Computed values

PBEsol+DMFT run on rhombohedral vanadium tungsten oxide VWO2 [R-3m, no. 166] finished: electronic specific heat coefficient = 10.312 mJ/(mol K²)
r2SCAN run on monoclinic barium copper ruthenium oxide Ba2Cu2RuO6 [C2/m, no. 12] finished: distance to the convex hull = 87 meV atom⁻¹, cohesive energy = 4.89 eV/atom, total density of states (TDOS) at EF = 0.37 per eV per atom, Sommerfeld constant without mass enhancement = 9.6 mJ/(mol K²), calculated density = 6.39 g/cm3
PBEsol+DMFT run on tetragonal gold copper gallium sulfide AuCu2GaS4 [I-42m, no. 121], -2% equibiaxial strain in (001) finished: electronic specific heat coefficient = 16.272 mJ/(mol K²)
r2SCAN run on monoclinic scandium tungsten tin carbide Sc4W2Sn3C3 [C2/c, no. 15] finished: distance to the convex hull = 0.0 meV atom⁻¹, cohesive energy = 5.96 eV/atom, total density of states (TDOS) at EF = 0.24 per eV per atom, Sommerfeld constant without mass enhancement = 6.7 mJ/(mol K²), calculated density = 7.92 g/cm3, ΔEf with SOC = -0.566 eV/atom
PBEsol+DMFT run on monoclinic CaRu2S5O [Cm, no. 8] finished: electronic specific heat coefficient = 10.566 mJ/(mol K²)
r²SCAN, quasi-harmonic to first order, at constant pressure, with the electrons' part, if any run on cubic lutetium gold antimonide Lu3Au3Sb4 [I-43d, no. 220] finished: CP (r²SCAN, T = 300 K) = 251 J/(mol K)
r²SCAN+U run on Cu3ZnNi4O12 [Im-3] finished: distance to the convex hull = 156 meV atom⁻¹, total density of states (TDOS) at EF = 0.18 per eV per atom, Sommerfeld constant without mass enhancement = 8.6 mJ/(mol K²), calculated density = 6.30 g/cm3
r2SCAN run on tetragonal intermetallic Hf4ZrPd [P4/mmm, no. 123] finished: distance to the convex hull = 49 meV atom⁻¹, cohesive energy = 6.09 eV/atom, total density of states (TDOS) at EF = 0.92 per eV per atom, Sommerfeld constant without mass enhancement = 13.02 mJ/(mol K²), calculated density = 11.99 g/cm3, ΔEf with SOC = -0.218 eV/atom
r²SCAN+rVV10, harmonic run on cubic silver copper iodide Ag3CuI4 [P-43m, no. 215], element: Ag finished: band-edge frequency ratio f_upper/f_lower of the first phononic bandgap calculated with r2SCAN (1 if no gap exists) = 1.07, vibrational zero-point energy at the r²SCAN level = 15.5 meV atom⁻¹, vibrational contribution to the entropy at 298 K using the r²SCAN functional = 427.2 J/(mol K), centroid of the Ag-projected phonon DOS calculated with r2SCAN = 69 cm⁻¹, Ag-sublattice mean force constant at the r2SCAN level = 41 N/m, RMS displacement of Ag along one axis at 0 K (r2SCAN) = 0.0616 angstrom
r2SCAN run on tetragonal intermetallic ScTa2Ru3 [P4/mmm, no. 123] finished: distance to the convex hull = 26 meV atom⁻¹, cohesive energy = 7.04 eV/atom, total density of states (TDOS) at EF = 0.43 per eV per atom, Sommerfeld constant without mass enhancement = 6.00 mJ/(mol K²), calculated density = 12.35 g/cm3, ΔEf with SOC = -0.576 eV/atom
PBEsol+DMFT run on tetragonal yttrium ruthenium phosphide YRu2P2 [I4/mmm, no. 139], +1.12% shear deformation between [100] and [001] finished: electronic specific heat coefficient = 4.735 mJ/(mol K²)
PBEsol+DMFT run on tetragonal CuGeOS [P4/nmm, no. 129] finished: electronic specific heat coefficient = 3.612 mJ/(mol K²)
r2SCAN run on SrLa2YS4 [P2/m] finished: distance to the convex hull = 48 meV atom⁻¹, cohesive energy = 5.55 eV/atom, total density of states (TDOS) at EF = 0.43 per eV per atom, Sommerfeld constant without mass enhancement = 8.16 mJ/(mol K²), calculated density = 4.90 g/cm3
r2SCAN run on Ta5Mn4Co [P4/mmm] finished: distance to the convex hull = 15 meV atom⁻¹, cohesive energy = 5.88 eV/atom, total density of states (TDOS) at EF = 0.26 per eV per atom, Sommerfeld constant without mass enhancement = 6.2 mJ/(mol K²), calculated density = 13.85 g/cm3, ΔEf with SOC = -0.151 eV/atom
r2SCAN run on Sr7Y6SF30 [R-3] finished: heat capacity at constant volume (50 K) = 176 J/(mol K), heat capacity at constant volume (100 K) = 488 J/(mol K), heat capacity at constant volume (200 K) = 840 J/(mol K), heat capacity at constant volume (298 K) = 964 J/(mol K), heat capacity at constant volume (600 K) = 1060 J/(mol K), heat capacity at constant volume (1000 K) = 1082 J/(mol K)
r2SCAN run on orthorhombic intermetallic NiCu5Zn2 [Pbam, no. 55] finished: distance to the convex hull = 9 meV atom⁻¹, cohesive energy = 3.48 eV/atom, total density of states (TDOS) at EF = 0.37 per eV per atom, Sommerfeld constant without mass enhancement = 6.96 mJ/(mol K²), calculated density = 8.99 g/cm3